DFT results

Compound, Symmetry, Case, expt., Theory, Electron-phonon resistivity at 300 K [μΩ cm]
Cr3Si-type Zr3Hg, -, -, -, DFT-r2SCAN, 28
NbTa3CN3, P3m1, -, -, DFT-r2SCAN, 24
V4AgCuC2, P-6m2, -, -, DFT-PBEsol, 30
TaSn, I4/mmm, -, -, DFT-PBEsol, 40
LiAu5Al, P4/mmm, -, -, DFT-PBEsol, 8
trinickel phosphide, Cmcm, -, Ni3P (I-4): resistivity 48.5 μΩ cm (293 K), DFT-r2SCAN, 11
Cu3Zn5, Cmmm, constrained to the Pt3Zn5 lattice, -, DFT-PBEsol, 6
Ba2Cd2In, Immm, -, -, DFT-r2SCAN, 100
Nb3Te2, I4/mmm, -, -, PBEsol + spin-orbit coupling, 30
BaIrAl2, Cmcm, -, -, PBEsol + spin-orbit coupling, 45
LaAl2Si2, P-3m1, -, -, DFT-r2SCAN, 20
Zr10Ge7, P-31m, -, -, DFT-r2SCAN, 64